DFT results

monoclinic Co2Pt4CuAl in Cm, monoclinic / EAM (force field) / unit-cell volume: 215.3 Å³ / number of atoms in the cell: 16
trigonal Mg2B in P-3m1, trigonal / PET-OMat-S (machine-learned potential) / unit-cell volume: 95.32 Å³ / number of atoms in the cell: 6 / volume per atom: 15.89 Å³
hexagonal RbLiBeF4 in P63, hexagonal / r²SCAN / unit-cell volume (14 atoms): 200.8 Å³
orthorhombic LaSi in Cmcm, orthorhombic / r²SCAN / unit-cell volume (16 atoms): 412.8 Å³
Nd2SbO2 in I4/mmm / PBE / unit-cell volume: 215.6 Å³ / number of formula units Z: 2 / volume per atom: 21.56 Å³
V4W3 in I4/mmm / r²SCAN / unit-cell volume (14 atoms): 200.9 Å³
tetragonal LaMn2Sn2 in I4/mmm, tetragonal / MACE-MPA-0 (machine-learned potential) (remark: not the ground state) / unit-cell volume: 230.8 Å³ / number of formula units Z: 2
tetragonal Zr2Ag3 in I4/mmm, tetragonal / HISS / unit-cell volume (Z = 2): 195.2 Å³
monoclinic Cd2SeTe in C2/m, monoclinic / PET-MAD-S 1.6 (machine-learned potential) / unit-cell volume: 411.6 Å³ / number of formula units Z: 4 / volume per atom: 25.72 Å³
trigonal Sn7Si5 in P3m1, trigonal / GFN1-xTB (tight binding) / unit-cell volume (12 atoms): 338.0 Å³
Cs2PtP2 in Cmcm / r²SCAN+rVV10 / unit-cell volume: 623.4 Å³ / number of formula units Z: 4 / volume per atom: 31.17 Å³
trigonal PtNbMoS6 in P3m1, trigonal / rev-vdW-DF2 / unit-cell volume: 167.4 Å³ / number of atoms in the cell: 9
PuSn2 in I41/amd / r²SCAN / unit-cell volume (Z = 8): 629.5 Å³
monoclinic PdTiMoO6 in C2/c, monoclinic / r²SCAN / unit-cell volume: 930.2 Å³ / number of formula units Z: 8 / volume per atom: 12.92 Å³
B1 CaTe / AM05 / unit-cell volume (Z = 4): 253.0 Å³
HfTaNi4Si4 in Cmmm / PBEsol / unit-cell volume: 257.8 Å³ / number of formula units Z: 2
monoclinic GeSi3C4 in Cm, monoclinic / PET-MAD-S 1.6 (machine-learned potential) / unit-cell volume: 172.0 Å³ / number of formula units Z: 2
triclinic Ca7MgZn8O16 in P1, triclinic / r²SCANh / unit-cell volume: 372.2 Å³ / number of atoms in the cell: 32
BaIn2Te2Se2 in Pnma / r²SCAN+rVV10 / unit-cell volume: 837.8 Å³ / number of formula units Z: 4
double perovskite Ca2FeOsO6 / PBE+U / unit-cell volume (Z = 2): 233.8 Å³
Fe2Co4Ni in C2/m / PBEsol / unit-cell volume (Z = 2): 149.3 Å³
monoclinic Bi2TaNbO8 in P2, monoclinic / SevenNet-0+D3(BJ) (machine-learned potential) / unit-cell volume: 162.2 Å³ / number of formula units Z: 1
orthorhombic RaHfTe3 in Pnma, orthorhombic / r²SCAN+rVV10 / unit-cell volume (Z = 4): 701.4 Å³
trigonal Se in P3121 / PBEsol+D3(BJ) (remark: doubtful: it relaxed to a cell whose proportions differ from the given one's by over 8%) / unit-cell volume: 66.78 Å³ / number of atoms in the cell: 3 / volume per atom: 22.26 Å³
V2O3 in R-3m / PET-MAD-S 1.6 (machine-learned potential) / unit-cell volume (hexagonal axes, 15 atoms): 275.9 Å³ / volume per atom: 18.39 Å³
trigonal GaBP2 in P3m1, trigonal / TM / unit-cell volume: 124.0 Å³ / number of atoms in the cell: 8
BaIrSbF in P4/nmm / PBEsol / unit-cell volume: 175.0 Å³ / number of atoms in the cell: 8
CuAg3In2 in P2/m / PBEsol (remark: doubtful: it relaxed to a cell whose proportions differ from the given one's by over 8%) / unit-cell volume: 104.4 Å³ / number of atoms in the cell: 6
ReB2-type RuB2 in P63/mmc / PBEsol / unit-cell volume: 52.55 Å³ / number of formula units Z: 2
LiCuAl in P3m1 / r²SCAN / unit-cell volume (Z = 3): 118.7 Å³
monoclinic CSe2 in C2/c, monoclinic / optPBE-vdW / unit-cell volume (Z = 4): 381.1 Å³ / volume per atom: 31.76 Å³
orthorhombic SrTi2O5 in Pnma, orthorhombic / HSE06 / unit-cell volume (Z = 4): 417.6 Å³ / volume per atom: 13.05 Å³